Calculated properties

* chalcopyrite ZnGeSb₂ [#122]: HSE06+D3 magnetic moment 0.00 μB per formula unit
* Heusler LiRh₂Si: r2SCAN net magnetic moment per formula unit 0.00 μB